At the r2SCAN level, Pd₃Bi (space group No. 139) shows a DOS at the Fermi level (SOC included) of 0.34 per eV per atom.
According to r2SCAN, Gd2ThMg (space group P4/mmm) has a DOS at the Fermi level (SOC included) of 0.72 per eV per atom.
At the r2SCAN level, Ir₂Pt (space group No. 164) shows a DOS at the Fermi level (SOC included) of 1.10 per eV per atom and an atomization energy per atom with SOC of 5.93 eV atom⁻¹.
At the r2SCAN level, SrPt₂Ga₂ (space group No. 139) shows a DOS at the Fermi level (SOC included) of 0.45 per eV per atom.
At the r2SCAN level, IrSi₂ (space group No. 64) shows a DOS at the Fermi level (SOC included) of 0.19 per eV per atom and an atomization energy per atom with SOC of 5.74 eV atom⁻¹.
At the r2SCAN level, Fr2KAm2Si4O14 (space group Cmmm) shows a DOS at the Fermi level (SOC included) of 0.00 per eV per atom.
At the r2SCAN level, YAu2Sn2 (space group P21/m) shows a DOS at the Fermi level (SOC included) of 0.29 per eV per atom.
According to r2SCAN, MgRuRhSn (space group No. 216) has a DOS at the Fermi level (SOC included) of 0.30 per eV per atom.
According to r2SCAN, rock salt HgSe (space group No. 225) has a DOS at the Fermi level (SOC included) of 0.58 per eV per atom.
According to r2SCAN, LiPaTiS₄ (space group No. 74) has a DOS at the Fermi level (SOC included) of 0.42 per eV per atom.
At the r2SCAN level, Pt₃In₂Si (space group No. 63) shows a DOS at the Fermi level (SOC included) of 0.31 per eV per atom.
According to r2SCAN, BaLaAu₃ (space group No. 63) has a DOS at the Fermi level (SOC included) of 0.52 per eV per atom.